First-principles data

formula & symmetry & system & functional & result \\
\hline
SrBi(BO$_{3}$)$_{2}$ & C2/c & - & hybrid DFT (HSE06) & calculated band gap in the presence of spin-orbit coupling 0.00 eV \\
U$_{3}$Rh$_{4}$Sn$_{13}$ & Pm$\bar{3}$n & - & DFT (r2SCAN) & calculated band gap in the presence of spin-orbit coupling 0.00 eV \\
Sr$_{2}$GaBi$_{4}$ & I4/mmm & - & r2SCAN+rVV10 & calculated band gap in the presence of spin-orbit coupling 0.00 eV \\
Ba$_{x}$Ca$_{1-x}$MoO$_{4}$ (x = 0.65) & I4$_{1}$/a & random solid solution & hybrid DFT (HSE06) & calculated band gap in the presence of spin-orbit coupling 5.30 eV; calculated bowing parameter b of the energy gap 0.19 eV \\